Simulation summary

formula & space group & case & theory & remark & formation energy [eV/atom] \\
\hline
orthorhombic YCo2Ga & Pmma & - & r2SCAN & - & -0.34 \\
monoclinic InTi5Se2S6 & C2/m & - & r2SCAN & - & -1.45 \\
triclinic MgMnV(PO4)2F2 & P-1 & - & r2SCAN+U & - & -2.70 \\
Fe7Co & R-3m & - & r2SCAN & - & -0.06 \\
1T-HfSe2 & P-3m1 & - & r2SCAN+D4 & - & -1.55 \\
Bi1.75Cr0.25S3 & P1 & configurationally random alloy & r2SCAN+rVV10 & The cell didn't keep the structure that is given, since its atoms moved up to 1.4 Å from their sites, so its values are those of a distorted form & -0.48 \\
TaNi & P4/nmm & - & PBEsol & - & -0.26 \\
Sr2Pb2Cu3CmO8 & P2/m & - & r2SCAN+U & - & -1.93 \\